Calculated properties

When Sr2GaNbO6 (C2/m) (at 300 K) is calculated with r2SCAN, the phonon thermal conductivity is 4.3 W/mK, the isotopically pure lattice thermal conductivity is 4.3 W/mK, the polycrystalline lattice thermal conductivity (100 nm grain size) is 3.8 W/mK, the thermal diffusivity due to phonons is 1.6 mm²/s, the isochoric heat capacity per unit volume is 2.71 MJ/(m³ K) and the heat-capacity-weighted anharmonic phonon linewidth as a percentage of frequency is 3.3.
We ran HSE06 on stannite Cu2HgSiTe4 (110) (I-42m, tetragonal) (terminated by a half layer of Cu, with Te beneath, from the bulk band edges) and found that its VBM depth below vacuum is 5.37 eV.
We ran SevenNet-0+D3(BJ) (machine-learned potential) on a neutral Cd-on-Pb antisite in PbCd3S4 (Pm) (32-atom cell, from the pure elements) and found that its ΔEf is -0.54 eV.
We ran r2SCAN on tetragonal Pd7Te2Y (I4/mmm, tetragonal) and found that its average volume per atom is 18.8 A^3/atom.
When tetragonal Ag2SnTe4Zn (I-42m, tetragonal) is calculated with r2SCAN+rVV10, the shear modulus G is 14.6 GPa, the E is 39.6 GPa, the lateral contraction ratio ν is 0.36, the theoretical density is 5.98 g/cm3, the bulk modulus B is 46.5 GPa and the Ranganathan–Ostoja-Starzewski anisotropy index is 0.91.
When tetragonal AlZr2 (I4/mcm, tetragonal) (in the unit cell of Zr2Si) is calculated with r2SCAN, the lowest optical phonon frequency at Γ (imaginary shown as negative) is 107.6 cm⁻¹.
We ran r2SCAN+SOC on free carriers (electrons) in trigonal AgF6Ta (P-31c, trigonal) (remark: The electrons are so heavy that they may hop rather than move in bands, which the calculation assumes) and found that its Seebeck coefficient S at T = 300 K and doping concentration 1e+18 cm⁻³ is -740 uV/K, its Seebeck coefficient S at T = 300 K and doping concentration 1e+19 cm⁻³ is -542 uV/K, its Seebeck coefficient S at T = 300 K and doping concentration 1e+20 cm⁻³ is -344 uV/K and its Seebeck coefficient S at T = 300 K and doping concentration 1e+21 cm⁻³ is -149 uV/K.
When Sc6Zn6In2Sn (C2/m) is calculated with SevenNet-l3i5 (machine-learned potential), the average volume per atom is 19.3 A^3/atom.
When tetragonal Au2CaO4 (I41/a, tetragonal) is calculated with PBEsol, the lowest optical phonon frequency at Γ (imaginary shown as negative) is 104.7 cm⁻¹, the lattice thermal conductivity at 300 K, averaged over x, y and z is 10.24 W/mK, the basal-plane (⊥ c) lattice thermal conductivity at T = 300 K is 9.808 W/mK, the lattice thermal conductivity in the c direction at 300 K is 11.09 W/mK and the average lattice thermal conductivity of the isotopically pure crystal at 300 K is 10.27 W/mK.
When hole-type charge carriers in orthorhombic CdO4Zn3 (Pmn21, orthorhombic) is calculated with r2SCAN+SOC (remark: The undoped crystal's own electrons and holes change the coefficient by 10 μV/K or more up to 10¹⁹ per cm³ at 900 K, and the second set's often at heavier doping and lower temperature too. Those values, of which some even have their sign reversed, hang on the gap, and on giving electrons and holes the same relaxation time. r2SCAN usually makes a gap too narrow. HSE06 gives these bands a gap of 1.98 eV), the peak thermoelectric power factor per relaxation time at 300 K is 12 ×10¹⁰ W/(m K² s), the peak thermoelectric power factor per relaxation time at 600 K is 35 ×10¹⁰ W/(m K² s) and the peak thermoelectric power factor per relaxation time at 900 K is 53 ×10¹⁰ W/(m K² s).
When the interface between a-HfMgO3 and 4H-SiC is calculated with r2SCAN with hybrid band edges (remark: a learned potential made the glass; this method failed a lab check: barrier for electrons), the CBO (HfMgO3 relative to 4H-SiC) is 0.635 eV.
When ZnAl2GeN4 (I-42m) is calculated with r2SCAN, the average volume per atom is 10.8 A^3/atom.
When tetragonal CoTa2 (I4/mcm, tetragonal) is calculated with TPSS (remark: doubtful: it includes the strain energy of another functional's geometry), the enthalpy of formation is -0.24 eV atom⁻¹.
When monoclinic Ag5F12Mn2 (C2/m, monoclinic) is calculated with r2SCAN+SOC, the Mn orbital moment for magnetization along the b axis is -0.018 Bohr magnetons and the Mn orbital moment for magnetization along [0.01 0 1] is -0.023 Bohr magnetons.
We ran r2SCAN on monoclinic NbNdO4 (110) (C2/c, monoclinic) (NdO-terminated, with O beneath, from the bulk band edges) (remark: 4f levels left out) and found that its E_vac − E_CBM is 1.12 eV.
When a vacancy of O next to interstitial H in anatase TiO2 (I41/amd) is calculated with HSE06 (remark: the atom fills the vacancy), the pairing energy (energy cost of separating the pair) for n-type limit, EF = Ec is 0.80 eV and the pairing energy (energy cost of separating the pair) for neutral pair from neutral constituents is 0.80 eV.